When Ti2ZnSb3 (P-4m2) is calculated with PBEsol+DMFT, the electronic heat capacity coefficient γ is 10.890 mJ/(mol K²).
We ran PBEsol+DMFT on PtPd3Ni4 (I4/mmm) (+3% biaxial strain parallel to (001)) and found that its electronic heat capacity coefficient γ is 89.36 mJ/(mol K²).
We ran DFT (r2SCAN) on K3SrNp2O9 (P-3m1) and found that its energy above hull is 61 meV/atom, its cohesive energy is 5.30 eV/atom, its states at Fermi level is 0.74 per eV per atom, its unenhanced Sommerfeld coefficient is 26.4 mJ/(mol K²), its density is 5.55 g/cm³ and its formation energy with spin-orbit coupling is -2.767 eV/atom.
When Ag2HgI4 (P-42m) is calculated with PET-OMAD-S (machine-learned potential), the lowest optical phonon at the zone centre (negative if imaginary) is 23.29 cm⁻¹, the mean linear thermal expansion coefficient at 300 K is 11.43 10⁻⁶/K, the mean Grüneisen parameter at 300 K is 0.393, the heat capacity at constant pressure at 300 K is 172.90 J/(mol K) and the entropy at 298.15 K is 398.65 J/(mol K). In the lab, Ag2HgI4 (I-4) shows a heat capacity of 47.4 cal/(mol K) (298 K).
We ran DFT (r2SCAN) on zircon-type YVO4 and found that its vibrational entropy (50 K) is 5.4 J/(mol K), its vibrational entropy (100 K) is 26.4 J/(mol K), its vibrational entropy (200 K) is 75.0 J/(mol K), its vibrational entropy (298 K) is 115.2 J/(mol K), its vibrational entropy (600 K) is 202.2 J/(mol K) and its vibrational entropy (1000 K) is 273.6 J/(mol K).
When TaW2Ti (Imm2) is calculated with PBEsol+DMFT, the electronic heat capacity coefficient γ is 8.692 mJ/(mol K²).
When VMnCo4Ga2 (R-3m) is calculated with DFT (r2SCAN), the energy above hull is 0.0 meV/atom, the cohesive energy is 4.36 eV/atom, the states at Fermi level is 0.38 per eV per atom, the unenhanced Sommerfeld coefficient is 7.12 mJ/(mol K²) and the density is 8.53 g/cm³.
We ran DFT (r2SCAN) on Ga2Al (P4/mmm) and found that its energy above hull is 71 meV/atom, its cohesive energy is 3.02 eV/atom, its states at Fermi level is 0.41 per eV per atom, its unenhanced Sommerfeld coefficient is 2.91 mJ/(mol K²) and its density is 5.18 g/cm³.
We ran DFT (r2SCAN) on AgAl4 (R-3m) and found that its energy above hull is 10 meV/atom, its cohesive energy is 3.45 eV/atom, its states at Fermi level is 0.30 per eV per atom, its unenhanced Sommerfeld coefficient is 3.60 mJ/(mol K²) and its density is 4.43 g/cm³.
When Ti4C5 (I4/m) is calculated with PBEsol+DMFT, the electronic heat capacity coefficient γ is 8.424 mJ/(mol K²).
We ran r2SCAN+rVV10 on Bi3Se2S2 (C2/m) and found that its energy above hull is 134 meV/atom, its cohesive energy is 3.03 eV/atom, its states at Fermi level is 0.39 per eV per atom, its unenhanced Sommerfeld coefficient is 6.37 mJ/(mol K²), its density is 6.87 g/cm³ and its formation energy with spin-orbit coupling is -0.217 eV/atom.
We ran a learned potential, harmonic, at constant volume, without any electrons' part, on a structure that the potential relaxed and DFT didn't on Na6Fe3(PO4)4 (I-43d) (element: Na) and found that its harmonic heat capacity at 298 K by a learned potential is 510 J/(mol K).
When Zr4AuN2 (Cmcm) is calculated with DFT (r2SCAN), the energy above hull is 31 meV/atom, the cohesive energy is 6.46 eV/atom, the states at Fermi level is 0.41 per eV per atom, the unenhanced Sommerfeld coefficient is 6.79 mJ/(mol K²), the density is 8.72 g/cm³ and the formation energy with spin-orbit coupling is -1.366 eV/atom.
We ran r2SCAN+rVV10, quasi-harmonic to first order, at constant pressure, with the electrons' part, if any on CuGeAsTe (Pca21) and found that its heat capacity at constant pressure at 300 K by r2SCAN is 95.6 J/(mol K).
When Cr4Fe (I4/m) is calculated with PBEsol+DMFT, the electronic heat capacity coefficient γ is 31.425 mJ/(mol K²).
We ran PBEsol+DMFT on Nb5Mn4Co (P4/mmm) and found that its electronic heat capacity coefficient γ is 34.03 mJ/(mol K²).
When CoPt3Ni4 (Imm2) (-1% biaxial strain parallel to (100)) is calculated with PBEsol+DMFT, the electronic heat capacity coefficient γ is 106.80 mJ/(mol K²).
When LaPt3Al5 (Pnma) is calculated with DFT (r2SCAN), the energy above hull is 0.0 meV/atom, the cohesive energy is 5.44 eV/atom, the states at Fermi level is 0.36 per eV per atom, the unenhanced Sommerfeld coefficient is 7.56 mJ/(mol K²), the density is 9.00 g/cm³ and the formation energy with spin-orbit coupling is -1.110 eV/atom.
We ran DFT (r2SCAN) on MnPd4 (I4/m) and found that its vibrational entropy (50 K) is 17.0 J/(mol K), its vibrational entropy (100 K) is 62.0 J/(mol K), its vibrational entropy (200 K) is 133.0 J/(mol K), its vibrational entropy (298 K) is 179.5 J/(mol K), its vibrational entropy (600 K) is 265.0 J/(mol K) and its vibrational entropy (1000 K) is 328.0 J/(mol K).
We ran r2SCAN+rVV10 on Cs2TiCl6 (Fm-3m) and found that its vibrational entropy (50 K) is 62.1 J/(mol K), its vibrational entropy (100 K) is 146.7 J/(mol K), its vibrational entropy (200 K) is 270.0 J/(mol K), its vibrational entropy (298 K) is 352.8 J/(mol K), its vibrational entropy (600 K) is 504.9 J/(mol K) and its vibrational entropy (1000 K) is 618.3 J/(mol K).
When Mn5Pt6Cu (Immm) is calculated with DFT (r2SCAN), the energy above hull is 0.0 meV/atom, the cohesive energy is 5.19 eV/atom, the states at Fermi level is 0.18 per eV per atom, the unenhanced Sommerfeld coefficient is 5.2 mJ/(mol K²), the density is 14.42 g/cm³ and the formation energy with spin-orbit coupling is -0.658 eV/atom.
We ran PBEsol+DMFT on CaMnRhP2 (I-4m2) and found that its electronic heat capacity coefficient γ is 6.600 mJ/(mol K²).
When Y2Ni2O5 (Pmc2_1) is calculated with PET-OMat, harmonic, on a structure that the potential relaxed and DFT didn't, the ratio of the lowest phonon gap's upper edge to its lower (1 if there is no gap) by a learned potential is 1, the zero-point energy by a learned potential is 55.0 meV per atom and the vibrational entropy at 298 K by a learned potential is 194.4 J/(mol K).
We ran DFT (PBEsol) on Nb3Cu (Cmmm) and found that its lowest optical phonon at the zone centre (negative if imaginary) is 89.53 cm⁻¹, its mean linear thermal expansion coefficient at 300 K is 8.565 10⁻⁶/K, its mean Grüneisen parameter at 300 K is 1.803, its heat capacity at constant pressure at 300 K is 97.84 J/(mol K) and its entropy at 298.15 K is 132.40 J/(mol K).